Mg3B4O (R-3m) by r2SCAN -> conventional cell volume (hexagonal axes) 228.5 Å³, number of formula units Z 3
C6H28N6S6Ge2 (P-1) by MACE-MPA-0 (machine-learned potential) -> conventional cell volume (96 atoms) 1108 Å³, volume per atom 11.55 Å³
Ba2PuHfO6 (R-3) by r²SCAN+U -> conventional cell volume (hexagonal axes, Z = 3) 472.8 Å³
ZnPSe2S (P-1) by HSE06+D3(BJ) -> conventional cell volume 207.3 Å³, number of formula units Z 2
Na8Al4Ta3NbO20 (P21/m) by r2SCAN -> conventional cell volume 861.1 Å³, number of formula units Z 2, volume per atom 11.96 Å³
KLiHgSe2 (C2/m) by r²SCAN+rVV10 -> conventional cell volume (Z = 4) 545.2 Å³
PbVCSn (P3m1) by LDA -> conventional cell volume 79.10 Å³, number of formula units Z 1
TiVMo2 (P4/mmm) by r2SCAN -> conventional cell volume (4 atoms) 59.92 Å³